Computed values

Task: estimate the hybrid DFT (HSE06) result for S_{As}–S_{As} in zinc-blende gallium(III) arsenide (remark: shallow levels aren't counted).
Answer: maximum stable charge 2 e

Q: What does hybrid DFT (HSE06) give for N on C's site next to interstitial N in 4H-SiC (space group P63mc) (remark: shallow levels aren't counted)?
A: The maximum stable charge is 2 e and the lowest stable q is 0 e.